Calculations on beta-SrSi2 (I41/amd) with r2SCAN meta-GGA yield a resistivity times mean free path along worst axis of 35.1 ×10⁻¹⁶ Ω m².
With r2SCAN meta-GGA, we obtain for ScIrAl$_{5}$ (P4/mmm) a shear modulus of 74.1 GPa, a Young's modulus of 183 GPa, a Poisson ratio of 0.23, a density of 5.19 g/cm³, a hydrostatic bulk modulus of 114 GPa and a universal anisotropy index of 0.27.
With HSE06 hybrid DFT, we obtain for CaZnPH (R$\bar{3}$m) an electron effective mass of 0.41 electron masses.
With r2SCAN meta-GGA, we obtain for Cs4PtS (P4/mmm) an electron effective mass of 0.43 electron masses.
With r2SCAN meta-GGA, we obtain for AgScSnS$_{4}$ (Imma) a vibrational free energy (50 K) of 36 meV/atom, a vibrational free energy (100 K) of 32 meV/atom, a vibrational free energy (200 K) of 14 meV/atom, a vibrational free energy (298 K) of -14 meV/atom, a vibrational free energy (600 K) of -141 meV/atom and a vibrational free energy (1000 K) of -369 meV/atom.
Calculations on Pr$_{2}$Sn$_{2}$O$_{7}$ (Fd$\bar{3}$m) with r2SCAN meta-GGA (remark: 4f levels left out) yield an energy above hull of 0.0 meV/atom, a density of 6.90 g/cm³ and a formation energy with spin-orbit coupling of -2.750 eV/atom.
Calculations on the 193Ir Mössbauer resonance in FeIr$_{5}$In$_{4}$ (P4/mmm) with r2SCAN meta-GGA yield a mean isomer shift against Ir metal of -1.13 mm/s.
With DFT (PBEsol), we obtain for LiScRhAs (F$\bar{4}$3m) a bulk modulus of 126 GPa.